Calculated properties

Task: estimate the DFT (r2SCAN) result for Zr₂Pd₂Ag (P4/mbm, #127).
Answer: theoretical band-gap energy 0.00 eV

Q: What does PBEsol+DMFT give for Sc2Co3Ir (R-3m)?
A: The max. long-lived d moment (PM state) is 0.296 μB, the largest equal-time local magnetic moment of any d shell is 1.478 μB and the QP mass enhancement is 1.433.